First-principles data

We ran r2SCAN+U on RbCeSn2Cl8 (C2/m) and found that its saturation magnetic polarisation Js is 0.028 T.

We ran r²SCAN on Pd₂Ca₅Ge (I4/mcm) and found that its saturation magnetic polarisation Js is 0.029 T and its spin polarization ratio at the Fermi level is 22 %.